Computed values

r²SCAN run on Na2Mg(CO3)2 (No. 148) finished: conventional cell volume (hexagonal axes, 33 atoms) = 341.9 Å³
HSE06 run on stannite-type CuZn2InS4 finished: conventional cell volume (16 atoms) = 331.2 Å³
r²SCAN run on BaAuSn (No. 194) finished: conventional cell volume = 192.6 Å³, number of formula units Z = 2
r²SCAN run on Pd8Zn2Bi (No. 12) finished: conventional cell volume (22 atoms) = 340.6 Å³
optB88-vdW run on ZnTe (R3m) finished: conventional cell volume (hexagonal axes, 18 atoms) = 523.5 Å³
GGA-PBE run on chalcopyrite CuGaSe2 (No. 122) finished: conventional cell volume (Z = 4) = 362.2 Å³, volume per atom = 22.64 Å³
r²SCAN+rVV10 run on BrCl (No. 12) finished: conventional cell volume = 1324 Å³, number of formula units Z = 20
r²SCAN run on cubic SrVO3 (No. 221) finished: conventional cell volume = 56.65 Å³, number of atoms in the cell = 5